Simulation summary

Ni₂CoSe₃ (space group P6₃/mcm), double counting: fixed, kelvin: 600 by PBEsol+DMFT at 600 K with a fixed double counting => magnetic ions' share of the states at the poorer edge of the gap by DMFT, taken as 0 if there is no gap or a wide band sets it 0.0 %
TiV₂I₆ (space group P3̄m1), u: 4.1, double counting: following, kelvin: 600 by PBEsol+DMFT at 600 K with U = 4.1 eV => magnetic ions' share of the states at the poorer edge of the gap by DMFT, taken as 0 if there is no gap or a wide band sets it 91 %
WMn₂B₂ (space group P4₂/mnm), double counting: fixed, kelvin: 600 by PBEsol+DMFT at 600 K with a fixed double counting => magnetic ions' share of the states at the poorer edge of the gap by DMFT, taken as 0 if there is no gap or a wide band sets it 0.0 %
Co₉Ni₇H₄ (space group R3m), u: 6.9, double counting: fixed, kelvin: 600 by PBEsol+DMFT at 600 K with U = 6.9 eV and a fixed double counting => magnetic ions' share of the states at the poorer edge of the gap by DMFT, taken as 0 if there is no gap or a wide band sets it 0.0 %
K₂Ti₂Bi₂O (space group I4/mmm), double counting: fixed, kelvin: 600 by PBEsol+DMFT at 600 K with a fixed double counting => magnetic ions' share of the states at the poorer edge of the gap by DMFT, taken as 0 if there is no gap or a wide band sets it 0.0 %
CuZnO₂ (space group P4̄m2), double counting: following, kelvin: 600 by PBEsol+DMFT at 600 K => magnetic ions' share of the states at the poorer edge of the gap by DMFT, taken as 0 if there is no gap or a wide band sets it 42 %
TaCrP (space group Pnma), double counting: fixed, kelvin: 600 by PBEsol+DMFT at 600 K with a fixed double counting => magnetic ions' share of the states at the poorer edge of the gap by DMFT, taken as 0 if there is no gap or a wide band sets it 0.0 %
LiCrSe2 (space group P-3m1), double counting: following, kelvin: 600 by PBEsol+DMFT at 600 K => magnetic ions' share of the states at the poorer edge of the gap by DMFT, taken as 0 if there is no gap or a wide band sets it 40 %, mean lasting moment of the Cr atoms by DMFT 3.2 μB
FeMoF₆ (space group R3̄), double counting: following, kelvin: 600 by PBEsol+DMFT at 600 K => magnetic ions' share of the states at the poorer edge of the gap by DMFT, taken as 0 if there is no gap or a wide band sets it 86 %
ScTiCo2 (space group Fm-3m), double counting: fixed, kelvin: 600 by PBEsol+DMFT at 600 K with a fixed double counting => magnetic ions' share of the states at the poorer edge of the gap by DMFT, taken as 0 if there is no gap or a wide band sets it 0.0 %
MnGeTe₃ (space group R3̄), double counting: fixed, kelvin: 600 by PBEsol+DMFT at 600 K with a fixed double counting => magnetic ions' share of the states at the poorer edge of the gap by DMFT, taken as 0 if there is no gap or a wide band sets it 0.0 %
Co₇Mo₉N₁₆ (space group P3̄m1), double counting: fixed, kelvin: 600 by PBEsol+DMFT at 600 K with a fixed double counting => magnetic ions' share of the states at the poorer edge of the gap by DMFT, taken as 0 if there is no gap or a wide band sets it 0.0 %, mean lasting moment of the Co atoms by DMFT 2.0 μB
Lu10Mn12AlC18 (space group I-43m), double counting: fixed, kelvin: 600 by PBEsol+DMFT at 600 K with a fixed double counting => magnetic ions' share of the states at the poorer edge of the gap by DMFT, taken as 0 if there is no gap or a wide band sets it 0.0 %, mean lasting moment of the Mn atoms by DMFT 0.4 μB
2H-barium cobaltate (space group P6₃/mmc), double counting: fixed, kelvin: 600 by PBEsol+DMFT at 600 K with a fixed double counting => magnetic ions' share of the states at the poorer edge of the gap by DMFT, taken as 0 if there is no gap or a wide band sets it 0.0 %
NiNbN₂ (space group C2/m), double counting: fixed, kelvin: 600 by PBEsol+DMFT at 600 K with no U on the anions and a fixed double counting => magnetic ions' share of the states at the poorer edge of the gap by DMFT, taken as 0 if there is no gap or a wide band sets it 0.0 %
Rb₃Co₂O₅ (space group Cm), double counting: fixed, kelvin: 600 by PBEsol+DMFT at 600 K with a fixed double counting => magnetic ions' share of the states at the poorer edge of the gap by DMFT, taken as 0 if there is no gap or a wide band sets it 0.0 %
MnGa4 (space group Im-3m), double counting: fixed, kelvin: 600 by PBEsol+DMFT at 600 K with a fixed double counting => magnetic ions' share of the states at the poorer edge of the gap by DMFT, taken as 0 if there is no gap or a wide band sets it 0.0 %
Ni₉Sn (space group Cmmm), double counting: fixed, kelvin: 600 by PBEsol+DMFT at 600 K with a fixed double counting => magnetic ions' share of the states at the poorer edge of the gap by DMFT, taken as 0 if there is no gap or a wide band sets it 0.0 %
TiTaO₄ (space group Cmmm), u: 5.1, double counting: following, kelvin: 600 by PBEsol+DMFT at 600 K with U = 5.1 eV => magnetic ions' share of the states at the poorer edge of the gap by DMFT, taken as 0 if there is no gap or a wide band sets it 0.0 %
Fe₂AlB₂ MAB phase, double counting: fixed, kelvin: 600 by PBEsol+DMFT at 600 K with a fixed double counting => magnetic ions' share of the states at the poorer edge of the gap by DMFT, taken as 0 if there is no gap or a wide band sets it 0.0 %, mean lasting moment of the Fe atoms by DMFT 0.7 μB
delafossite silver chromium dioxide, double counting: following, kelvin: 600 by PBEsol+DMFT at 600 K => magnetic ions' share of the states at the poorer edge of the gap by DMFT, taken as 0 if there is no gap or a wide band sets it 30 %
Sr2NiO3Cl (space group P4/nmm), u: 12.0, double counting: following, kelvin: 600 by PBEsol+DMFT at 600 K with U = 12 eV => magnetic ions' share of the states at the poorer edge of the gap by DMFT, taken as 0 if there is no gap or a wide band sets it 0.0 %
MnCu (space group P4/mmm), double counting: fixed, kelvin: 600 by PBEsol+DMFT at 600 K with a fixed double counting => magnetic ions' share of the states at the poorer edge of the gap by DMFT, taken as 0 if there is no gap or a wide band sets it 0.0 %, mean lasting moment of the Mn atoms by DMFT 3.7 μB
NaMn2O3(OH) (space group P21/m), double counting: following, kelvin: 600 by PBEsol+DMFT at 600 K => magnetic ions' share of the states at the poorer edge of the gap by DMFT, taken as 0 if there is no gap or a wide band sets it 65 %
ordered Hf₀.₅Ti₀.₅CrGe (space group P6̄2m), double counting: fixed, kelvin: 600 by PBEsol+DMFT at 600 K with a fixed double counting => magnetic ions' share of the states at the poorer edge of the gap by DMFT, taken as 0 if there is no gap or a wide band sets it 0.0 %
MnFeBeB (space group Pmc2₁), double counting: fixed, kelvin: 600 by PBEsol+DMFT at 600 K with a fixed double counting => magnetic ions' share of the states at the poorer edge of the gap by DMFT, taken as 0 if there is no gap or a wide band sets it 0.0 %
CaTi₂O₄ (space group Cmcm), double counting: following, kelvin: 600 by PBEsol+DMFT at 600 K => magnetic ions' share of the states at the poorer edge of the gap by DMFT, taken as 0 if there is no gap or a wide band sets it 0.0 %
SrMnO3 (space group Pm-3m), double counting: following, kelvin: 600 by PBEsol+DMFT at 600 K with no U on the anions => magnetic ions' share of the states at the poorer edge of the gap by DMFT, taken as 0 if there is no gap or a wide band sets it 49 %
Ca₂CoWO₆ (space group P2₁/c) by PBEsol+DMFT at 600 K => magnetic ions' share of the states at the poorer edge of the gap by DMFT, taken as 0 if there is no gap or a wide band sets it 3 %, mean lasting moment of the Co atoms by DMFT 2.8 μB
CrGe₂O₆ (space group P4₂/mnm), double counting: following, kelvin: 1200 by PBEsol+DMFT at 1200 K => magnetic ions' share of the states at the poorer edge of the gap by DMFT, taken as 0 if there is no gap or a wide band sets it 74 %
trogtalite (cobalt diselenide) by PBEsol+DMFT at 600 K with a fixed double counting => magnetic ions' share of the states at the poorer edge of the gap by DMFT, taken as 0 if there is no gap or a wide band sets it 0.0 %, mean lasting moment of the Co atoms by DMFT 0.7 μB
ThFe₂Ni₃ (space group P6/mmm), double counting: fixed, kelvin: 600 by PBEsol+DMFT at 600 K with a fixed double counting => magnetic ions' share of the states at the poorer edge of the gap by DMFT, taken as 0 if there is no gap or a wide band sets it 0.0 %